| Crystal | Space group | System | Theory | Surface IP [eV] |
|---|---|---|---|---|
| monoclinic Pb1 Te4 Y2 | C2/m | (001)-oriented surface, 6.8 Å film | DFT-PBEsol | 5.48 |